Simulation summary

We ran r2SCAN+rVV10 on Cs3Li2Cl5 in Imm2 and found that its crystal density is 3.44 g/cm3, its energy relative to the most stable decomposition products is -2 meV atom⁻¹ and its atomization energy per atom is 3.47 eV atom⁻¹.

We ran r2SCAN on Mg4Pd3As in R-3m and found that its density of electronic states at εF is 0.33 per eV per atom.

When CaMn2O4 in Pbcm is calculated with r2SCAN+U, the mh* along a is 2.4 m_e, the mh* (∥ b) is 2.6 m_e and the mh* (∥ c) is 9.8 m_e.

We ran r2SCAN+rVV10 on the (20-1) surface of MnTe2S6 in C2/m (terminated by 2 S, with S beneath) and found that its on-site magnetic moment μ of the outermost Mn atoms is 2.92 μB.

We ran r2SCAN+rVV10 on Fr2Pb2O3 in I213 and found that its average Bader charge of Fr is 0.81 e, its average Bader charge of Pb is 1.13 e and its average Bader charge of O is -1.29 e.

When Pt6ZnGa8 in R-3 is calculated with r2SCAN, the spectral reflectance R(λ) at 450 nm is 50 %, the spectral reflectance R(λ) at 550 nm is 48 %, the spectral reflectance R(λ) at 633 nm is 44 % and the spectral reflectance R(λ) at 650 nm is 44 %.

When C6H12N2PdS4 in P-1 (at 3 GPa) is calculated with rVV10 (remark: doubtful), the electron band mass is 4.77 m_e.

We ran r2SCAN on Y7In3N2 in Cmmm and found that its bulk modulus B is 77 GPa.

We ran r2SCAN on La4Ag2GaAl in R-3m and found that its CIE L* is 80, its redness (a*) is -4, its colour coordinate b* is 1 and its C*ab is 4.

We ran r2SCAN+D3(BJ) on In3Ga5Se5S3 in P3m1 (under biaxial strain of +0.75% in the (0001) plane) and found that its hole effective mass (harmonic mean over directions) is 0.359 m_e, its energy difference ΔE with respect to the unstrained lattice is 0.916 meV atom⁻¹ and its mean biaxial stress (tension positive) is 0.838 GPa.

We ran r2SCAN on La2CuS4 in P21/c and found that its energy above the convex hull is 1 meV atom⁻¹, its atomization energy per atom is 5.26 eV atom⁻¹ and its crystal density is 5.02 g/cm3.

When Hf4N4SO in Cmmm is calculated with PBEsol (remark: doubtful), the hole effective mass (harmonic mean over directions) is 0.604 m_e.

When FrSnAs in P63mc is calculated with r2SCAN+rVV10, the hole eff. mass (ab plane) is 0.47 m_e and the mh* (∥ c) is 0.14 m_e.

We ran G₀W₀@r2SCAN on Li4Re2O9 in P-3c1 and found that its bandgap calculated with G0W0 is 4.64 eV.

We ran G0W0 with the Bethe-Salpeter equation (from r2SCAN) on BeB2O4 in I-42d (remark: estimated for the indirect exciton, with the direct one at 10.16 eV) and found that its computed optical band gap (G0W0-BSE) is 9.95 eV.

We ran r2SCAN on Ti2RhSi2 in P4/mbm and found that its average interband ε₂ between 800 and 2500 nm is 27.

When La3Tl3Se2STe3 in Cm is calculated with r2SCAN, the mean bond length at the Se site for 3-fold coordination is 3.020 angstrom and the mean bond length at the S site for 3-fold coordination is 2.873 angstrom.

We ran LDA on Ti5Pt3 in Im-3m (on the lattice of Ti5Rh3) and found that its D(E) averaged from about 0.2 eV below to about 0.2 eV above EF is 0.809 states/eV per atom.

When Y2H2TeSe in P-3m1 is calculated with r2SCAN, the Y–H nearest-neighbor distance is 2.26 angstrom, the Y–Se nearest-neighbor distance is 2.97 angstrom and the H–Te nearest-neighbor distance is 3.10 angstrom.

When NaCa2SbO in P4/mmm is calculated with r2SCAN, the Na-site Vzz is -2.18 ×10²¹ V/m², the EFG asymmetry parameter η at the Na site is 0.00, the modulus of the sodium nuclear quadrupole coupling e²Qq/h is 5.49 MHz, the max. NQR freq. (Na) is 2.75 MHz, the Ca-site Vzz is -5.12 ×10²¹ V/m² and the EFG asymmetry parameter η at the Ca site is 0.05.

When Ti5Fe4Ir in P4/mmm is calculated with r2SCAN, the μ_0M_s is 0.17 T and the spin polarization at EF is 7 %.

We ran r2SCAN+rVV10 with HSE06 band edges on the O_S defect in 1T-ZrS2 (in the growth environment that most promotes this defect) and found that its formation energy at the VBM for charge state 0 is 0.70 eV.

We ran r2SCAN on LaY2In in Immm and found that its density of electronic states at εF is 1.13 per eV per atom.

When the V_O defect in TmAcWO6 in P312 is calculated with HSE06 (remark: further charges may be stable; 4f levels left out), the transition level ε(+2/+1) measured from the VBM is 3.59 eV, the transition level ε(+2/+1) measured down from the CBM is 1.09 eV, the transition level ε(+1/0) measured from the VBM is 3.82 eV and the transition level ε(+1/0) measured down from the CBM is 0.86 eV.

When CuAu2TiSe4 in R-3m is calculated with r2SCAN+rVV10, the computed band-gap energy is 0.0 eV.

When CrPt2Si3 in Pmc21 is calculated with r2SCAN, the average Bader charge of Cr is 0.53 e, the average Bader charge of Pt is -1.23 e and the average Bader charge of Si is 0.65 e.

We ran r2SCAN + spin-orbit coupling on CoNi5 in Amm2 and found that its orbital moment μL of Co for spins parallel to the c axis is 0.075 μB.

We ran r2SCAN + spin-orbit coupling on Cs2Cd2SeS2 in C2/m and found that its spin splitting ΔEVB is 0.00 meV, its coefficient α of the SOC-induced valence-band spin splitting is 0.00 eV Å, its conduction-band spin splitting is 0.00 meV and its SOC-induced spin-splitting parameter α (conduction band) is 0.00 eV Å.

When Li3USn2Se6 in C2/m is calculated with r2SCAN, the E(VB) − E(VB−1) in the spin channel of the valence-band maximum is 0.01 eV.

When Ti4Mn2C5As in P63/mmc is calculated with r2SCAN, the volume is 11 Å³/atom.

We ran r2SCAN on AgCu4(AsO4)3 in C2/c and found that its energy above the convex hull is 0.0 meV atom⁻¹, its atomization energy per atom is 4.09 eV atom⁻¹ and its crystal density is 5.33 g/cm3.

We ran HSE06 on the Be_C–H_i complex in cubic diamond (C) (remark: shallow levels aren't counted) and found that its max. stable charge state is 0 e and its lowest charge at which the defect is stable is -1 e.